First-principles data

- TbMn₆P₄ (P6̄m2): PBE volume of the unit cell 139.0 Å³, number of atoms in the cell 11